Calculated properties

## Si3GePd2 (space group F222)
r²SCAN results
unit cell volume: 369.5 Å³
number of atoms in the cell: 24
volume per atom: 15.40 Å³

## copper(II) niobate (CuNb2O6) (space group #71)
r2SCAN+U results
volume of the unit cell: 426.6 Å³
number of formula units Z: 4

## DyCoGa (space group Pnma)
r²SCAN results
volume of the conventional unit cell (12 atoms): 214.8 Å³
volume per atom: 17.90 Å³

## Ni13Ga5 (space group #12)
r²SCAN results
volume of the conventional unit cell (36 atoms): 402.5 Å³

## Ga5PAs4 (space group I-4m2)
r2SCAN+D3(BJ) results
unit cell volume: 438.1 Å³
number of formula units Z: 2
volume per atom: 21.91 Å³

## 75R-carborundum
r²SCAN results
unit cell volume (hexagonal axes, 150 atoms): 1550 Å³
volume per atom: 10.33 Å³

## HfSnO4 (space group #115)
GGA-PBE results
conventional cell volume: 69.48 Å³
number of atoms in the cell: 6

## Pd3Pt3Si8 (space group #10)
GGA-PBEsol results
cell volume V (14 atoms): 219.7 Å³

## KLiHfCl6 (space group #163)
r2SCAN+rVV10 results
cell volume: 488.5 Å³
number of formula units Z: 2

## NbWSi2C4 (space group #156)
GGA-PBEsol results
conventional cell volume: 93.80 Å³
number of formula units Z: 1

## ZrCdMg2 (space group #123)
PET-MAD-S 1.6 (machine-learned potential) results
unit cell volume: 85.63 Å³
number of atoms in the cell: 4

## InGa2P3 (space group #9)
r²SCAN results
volume of the unit cell (Z = 4): 526.7 Å³

## Mn2CrSbS6 (space group #8)
r2SCAN+U+rVV10 results
cell volume V: 400.0 Å³
number of atoms in the cell: 20
volume per atom: 20.00 Å³

## SmCoSi (space group #129)
PET-OMat-S (machine-learned potential) results
unit cell volume (6 atoms): 111.1 Å³

## MgZn3W4O16 (space group #5)
GGA-PBEsol results
conventional cell volume: 526.2 Å³
number of atoms in the cell: 48
volume per atom: 10.96 Å³

## AlB2-type vanadium diboride (space group #191)
GGA-PBEsol results
unit cell volume: 23.00 Å³
number of atoms in the cell: 3
volume per atom: 7.666 Å³